Computed values

When Co5Fe3 [Cmmm] is calculated with DFT (r2SCAN), the energy of formation is -0.15 eV/atom.
When AgBC4N4 [P-43m] is calculated with DFT (r2SCAN), the shear modulus is 3.1 GPa, the Young's modulus is 9.0 GPa, the Poisson ratio is 0.46, the density is 1.95 g/cm³, the hydrostatic bulk modulus is 36.5 GPa and the universal anisotropy index is 1.7. Experimentally, it has a density of 1.964 g/cm³ (cubic, X-ray density).
When AgBa2Cu3Sb4 [P-4m2] is calculated with r²SCAN+rVV10, the field gradient Vzz (Ba) is 2.82 ×10²¹ V/m², the field gradient's asymmetry (Ba) is 0.07, the quadrupole coupling size (Ba) is 16.1 MHz, the highest NQR line (Ba) is 8.05 MHz, the field gradient Vzz (Ag) is -0.41 ×10²¹ V/m² and the field gradient's asymmetry (Ag) is 0.00.
We ran hybrid DFT (HSE06) on La4N4OSr [I4/m] and found that its calculated band gap is 1.38 eV.
When FeLaNSi [P4/nmm] is calculated with r²SCAN+SOC, the spin magnetisation is 0.36 T.
We ran DFT (r2SCAN) on Ge5La2Pd3 [Ibam] and found that its calculated band gap is 0.00 eV.
When As2La2Sr [P4/mbm] is calculated with r²SCAN+rVV10, the plasma frequency is 1.38 eV, the rms Fermi velocity is 2.45 ×10⁵ m/s, the resistivity times mean free path is 68.3 ×10⁻¹⁶ Ω m², the lowest plasma frequency is 1.24 eV, the highest plasma frequency is 1.62 eV and the resistivity times mean free path along best axis is 50.9 ×10⁻¹⁶ Ω m².
We ran r²SCAN+U on CrF6Pa [I4/mmm] and found that its mean Bader basin volume (Cr) is 10.2 Å³, its mean Bader basin volume (Pa) is 18.5 Å³ and its mean Bader basin volume (F) is 17.3 Å³.
We ran r²SCAN+rVV10 on C14H18BrNO3 [P-1] and found that its calculated band gap is 2.60 eV.
When Ir2SSb2Se [P21] is calculated with revTPSS (remark: doubtful: it includes the strain energy of another functional's geometry), the energy of formation is -0.44 eV/atom.
We ran PET-MAD-S 1.6 (machine-learned potential) on CdIn2O6Sn [R-3] and found that its shear modulus (Hill average) is 60.51 GPa, its Young's modulus (Hill average) is 158.9 GPa, its elastic constant C11 is 260.3 GPa, its elastic constant C12 is 129.5 GPa, its elastic constant C13 is 77.44 GPa and its elastic constant C33 is 208.7 GPa.
When CaGeO3 [R-3] is calculated with hybrid DFT (HSE06), the calculated band gap is 5.78 eV.